Calculated properties

Formula  Space group  Functional  Result
CrScLa2Se6  P21/c  r²SCAN  Curie temp. 13 K; magnetic transition temperature from mean-field theory (MFT) 18 K; T_CW 18 K; width of the magnon spectrum 4.7 meV; spin wave stiffness D 20 meV Å²; micromagnetic exchange constant 0.10 pJ/m
Li4CoFe3P4O16  Pm  r²SCAN+U  Curie temp. 29 K; magnetic transition temperature from mean-field theory (MFT) 44 K; T_CW -45 K; width of the magnon spectrum 6.8 meV